{"compound": "ZrCu2Zn9", "space_group": "P6/mmm", "method": "r2SCAN", "density of states at the Fermi energy [per eV per atom]": 0.26}
{"compound": "MgMn4Sn6", "space_group": "I-42m", "method": "r2SCAN", "density of states at the Fermi energy [per eV per atom]": 0.43}
{"compound": "ScCo6Si4", "space_group": "P-6m2", "method": "r2SCAN", "density of states at the Fermi energy [per eV per atom]": 0.45}
{"compound": "YScPt4Si2", "space_group": "Amm2", "method": "r2SCAN", "density of states at the Fermi energy [per eV per atom]": 0.26}